{"compound": "monoclinic CuMnSe₂O₈", "space_group": "C2/m, No. 12", "method": "r2SCAN+U", "electrons per atom (filled shells, O 2p)": 4.9, "band centre from the valence band top (filled shells, O 2p) [eV]": -3.52}